First-principles data

1. S4 Sn1 Sr3 (Pm-3m): r2SCAN magnetic moment per formula unit 0.00 μB
2. C1 Co1 Mn1 Se1 (Pmn2₁): PBEsol (remark: another spin order may be lower) magnetic moment per formula unit 1.94 μB
3. Cu6 La7 O21 Rh1 (R-3): r2SCAN magnetic moment per formula unit 2.02 μB
4. L21 VCo₂Sn: WC magnetic moment per formula unit 2.94 μB
5. As1 S4 Th5 (Immm): r2SCAN magnetic moment per formula unit 0.00 μB
6. B4 Fe1 Zr1 (Cmmm): r2SCAN magnetic moment per formula unit 0.00 μB
7. GdCrO4 (I41/amd): r2SCAN magnetic moment per formula unit 8.00 μB
8. Ge3 N4 (I-43d): HSE06 magnetic moment per formula unit 0.00 μB
9. Li3 Ni3 O8 Ru1 (R-3m): PBEsol (remark: another spin order may be lower) magnetic moment per formula unit 3.41 μB
10. Hf1 Ta1 Zn4 (P-6m2): r2SCAN (remark: the magnetic order is undecided) magnetic moment per formula unit 0.00 μB
11. Be2 Co1 Rh1 (Fm-3m): PBEsol magnetic moment per formula unit 0.58 μB
12. Ge2 La1 Mn1 Ru1 (P4/nmm): r2SCAN magnetic moment per formula unit 0.00 μB
13. Mn3 Pt5 (P2/m): HISS magnetic moment per formula unit 0.00 μB
14. Sr2VS4 (P21/m): r2SCAN+rVV10 magnetic moment per formula unit 0.00 μB
15. Au1 Cu2 Rb1 Te2 (C2/m): r2SCAN+rVV10 magnetic moment per formula unit 0.00 μB
16. La3Co2O7 (I4/mmm): r2SCAN (remark: doubtful: the run may have ended in a false, metastable or unconverged electronic or spin state; another spin order may be lower) magnetic moment per formula unit 2.64 μB
17. Na2 O3 Si1 (Cmc2₁): HSE06 magnetic moment per formula unit 0.00 μB
18. Os1 Pt1 Sc2 (Fm-3m): r2SCAN magnetic moment per formula unit 0.00 μB
19. C1 Cu1 O5 Sr2 (I-42m): r2SCAN magnetic moment per formula unit 0.00 μB
20. antiperovskite Mn3SnN (Pm-3m): PBEsol+SOC (remark: other calculations of this phase find no net moment) magnetic moment per formula unit 9.11 μB
21. LaRuSnH (Pnma): r2SCAN magnetic moment per formula unit 0.00 μB
22. CH7ClCuN2O6 (Pnma): r2SCAN+rVV10 magnetic moment per formula unit 0.00 μB
23. Ga5 Ge1 Ti2 (P4/nmm): r2SCAN magnetic moment per formula unit 0.00 μB
24. B2 NiMn: LDA magnetic moment per formula unit 4.09 μB